Simulation summary

Ca2RhCuN (P4/mmm) by SG4 → lowest zone-center optical phonon frequency (negative if imaginary) 27.93 cm-1
Mo5V3 (P4/mmm, No. 123), at a pressure of 4 GPa by DFT (PBEsol) → lowest zone-center optical phonon frequency (negative if imaginary) 71.90 cm-1
In2RbSe4Tl (P-6m2, No. 187) by PET-MAD-S 1.6 (machine-learned potential) → lowest zone-center optical phonon frequency (negative if imaginary) 34.29 cm-1
C3HfZr2 (P3m1, No. 156) by HSE06 hybrid DFT → lowest zone-center optical phonon frequency (negative if imaginary) 77.04 cm-1
IrV8 (I4/mmm, No. 139) by MACE-MPA-0 (machine-learned potential) → lowest zone-center optical phonon frequency (negative if imaginary) 119.6 cm-1
Co2Hf3In3 (P-62m, No. 189) by MACE-MPA-0 (machine-learned potential) → lowest zone-center optical phonon frequency (negative if imaginary) 62.74 cm-1
Ag2CdSeSiTe3 (Cm, No. 8) by BEEF-vdW → lowest zone-center optical phonon frequency (negative if imaginary) 24.17 cm-1
HfS4Si (I41/amd, No. 141) by r2SCAN+D3(BJ) → lowest zone-center optical phonon frequency (negative if imaginary) -54.52 cm-1, ⟨ε∞⟩ 7.582, orientationally averaged refractive index in the long-wavelength limit 2.753, optical anisotropy Δn (ne − no) 0.232
altaite (PbTe), ε_[111] = +2.4%, uniaxial by DFT (PBEsol) → lowest zone-center optical phonon frequency (negative if imaginary) 31.73 cm-1
MoNbS3Se (P3m1, No. 156), ε_[11-20] = -1.5%, uniaxial by rVV10 → lowest zone-center optical phonon frequency (negative if imaginary) 23.33 cm-1
MgHgTe2 (I-42d) by PET-OMAD-S (machine-learned potential) → lowest zone-center optical phonon frequency (negative if imaginary) 12.74 cm-1
B2 RhAl (Pm-3m), -1% biaxial strain in the (111) plane by DFT (PBEsol) → lowest zone-center optical phonon frequency (negative if imaginary) 280.2 cm-1
Cd2Ga3InO8 (R-3m, No. 166) by r2SCAN meta-GGA → lowest zone-center optical phonon frequency (negative if imaginary) 113.1 cm-1, orientation-averaged phonon thermal conductivity at 300 K 11.46 W/mK, lattice thermal conductivity perpendicular to the c axis at 300 K 10.07 W/mK, κL,c(300 K) 14.23 W/mK, directionally averaged lattice thermal conductivity at 300 K without isotope scattering 11.60 W/mK
c-N4Zr3 (I-43d, No. 220), +1% (001) biaxial strain by DFT (PBEsol) → lowest zone-center optical phonon frequency (negative if imaginary) 133.7 cm-1
HfSn2 (Cmcm, No. 63) by r2SCAN meta-GGA → lowest zone-center optical phonon frequency (negative if imaginary) 57.68 cm-1
Nb2TaW5 (I4/mmm, No. 139) by PET-OMat-S (machine-learned potential) → lowest zone-center optical phonon frequency (negative if imaginary) 130.3 cm-1